Calculated properties

| Formula | Space group | Case | Functional | Remark | E_f [eV/atom] | measured |
|---|---|---|---|---|---|---|
| Co₅InSe₈ | C2/m, monoclinic | - | DFT-r2SCAN | - | -0.30 | - |
| TmPdGe | Imm2, orthorhombic | - | DFT-r2SCAN | - | -1.05 | - |
| C₉H₈N₁₂O₈ | P-1, triclinic | - | r2SCAN+rVV10 | - | -0.04 | - |
| Ba₂BiSb₂ | P4/mbm, tetragonal | - | r2SCAN+rVV10 | - | -0.97 | - |
| BaSrCa₄P₄ | C2/m, monoclinic | - | PBEsol+D3(BJ) | doubtful: it includes the strain energy of another functional's geometry | -1.15 | - |
| YCuSTe | P2₁/c, monoclinic | - | DFT-HSE06 | - | -1.39 | - |
| Ni₁₂CuAl₃ | P4/mmm, tetragonal | - | DFT-r2SCAN | - | -0.30 | - |
| K₂VI₅Br | I4mm, tetragonal | - | DFT (LDA) | doubtful: it includes the strain energy of another functional's geometry | -1.37 | - |
| TiTaMo₂ | F-43m, cubic | - | DFT-PBEsol | - | -0.07 | - |
| Al3.733Sb0.267C3 | R-3m | random alloy | DFT-r2SCAN | - | -0.05 | - |
| RbCuSeTe₂ | C2/c, monoclinic | - | DFT-PBEsol | - | -0.36 | - |
| α-SnWO₄ | - | - | HSEsol | - | -1.89 | SnWO4 (phase not stated): formation enthalpy -1163 kJ/mol (298 K) |
| Ag2ScInS4 | I-4 | 1 + 1 superlattice | WC | doubtful: it includes the strain energy of another functional's geometry | -0.76 | - |
| PrMg2Ni9 | R-3m | - | DFT-r2SCAN | - | -0.19 | - |
| Zr₃TiC₂Pb₂ | P3m1, trigonal | - | PET-MAD-S 1.6 (machine-learned potential) | - | -0.77 | - |
| YbFe₂ | P6₃/mmc, hexagonal | - | DFT-r2SCAN | - | 0.12 | - |
| Zr₄PtAg | P4/mmm, tetragonal | - | DFT-r2SCAN | - | -0.43 | - |
| HfNb₂Ga₄ | Immm, orthorhombic | - | SG4 | - | -0.39 | - |
| MgCoB | P4/nmm | - | DFT-HSE06 | doubtful: it includes the strain energy of another functional's geometry | -0.03 | - |
| spinel Y₂MgTe₄ | - | - | r2SCAN+rVV10 | - | -1.49 | - |
| IrPtSn4 | P4/mmm | - | DFT-PBEsol | - | -0.42 | - |
| Ca₂Pd₂Si | C2/c, monoclinic | - | DFT-r2SCAN | - | -0.80 | - |
| BaCaCdSb2 | Cmc21 | - | mBEEF | doubtful: it includes the strain energy of another functional's geometry | -0.99 | - |
| C4H12N18O4Zn | P21/c | - | r2SCAN+rVV10 | - | -0.24 | - |